{"compound": "Ca₃PbSe₃S", "space_group": "Pm-3m", "method": "r2SCAN+rVV10", "total magnetic moment per formula unit [μB]": 0.00}
{"compound": "Ca₂Co₃Zn", "space_group": "R-3m", "method": "PBEsol", "remark": "another spin order may be lower", "net moment [μB/formula unit]": 3.16}
{"compound": "V₄CdO₁₀", "space_group": "C2/m", "method": "r2SCAN", "remark": "another spin order may be lower", "total spin moment [μB per formula unit]": 2.00}
{"compound": "Sr3La4O3", "space_group": "I4/mmm", "method": "r2SCAN+rVV10", "remark": "the magnetic order is undecided", "total moment μ_tot [μB per formula unit]": 0.87}
{"compound": "Be3Mn4Si3O12S", "space_group": "P-43n", "method": "RPBE", "remark": "in its own antiferromagnetic order", "net magnetic moment [μB per formula unit]": 0.00}
{"compound": "K3GdF6", "space_group": "P21/c", "method": "r2SCAN+rVV10", "remark": "the magnetic order is undecided", "total spin moment per formula unit [μB]": 7.0}
{"compound": "PtCo2Pd5", "space_group": "Pm", "method": "PBE", "remark": "another spin order may be lower", "total magnetic moment [μB per formula unit]": 5.81}
{"compound": "Zn₃BeTe₄", "space_group": "P-43m", "method": "r2SCAN+rVV10", "net moment per formula unit [μB]": 0.00}
{"compound": "V4S6TeSe", "space_group": "P1", "method": "HSE06+D3(BJ)", "remark": "another spin order may be lower", "total magnetic moment [μB per formula unit]": 4.00}
{"compound": "half-Heusler MnIrSb", "method": "r2SCAN", "net magnetic moment [μB/formula unit]": 3.44}
{"compound": "γ-LiFeO₂", "space_group": "I4₁/amd", "method": "r2SCAN", "total spin moment per formula unit [μB]": 0.00}
{"compound": "La₂Co₅NiCu₄", "space_group": "Cmmm", "method": "r2SCAN", "remark": "another spin order may be lower", "net moment m per formula unit [Bohr magnetons]": 7.23}
{"compound": "Mn₄FeGa", "space_group": "C2/m", "method": "PBEsol", "remark": "doubtful; other calculations of this phase find no net moment", "magnetic moment [μB per formula unit]": 2.76}
{"compound": "La₂Mn₃ZnGe₄", "space_group": "P-4m2", "method": "r2SCAN", "total magnetic moment per formula unit [μB]": 0.00}
{"compound": "Mn₂Fe₃Co₃", "space_group": "Pmm2", "method": "PBE", "remark": "doubtful; another spin order may be lower", "magnetic moment per formula unit [μB]": 2.25}
{"compound": "Zr₄FeNi", "space_group": "I422", "method": "PBE", "net magnetic moment [μB/formula unit]": 0.00}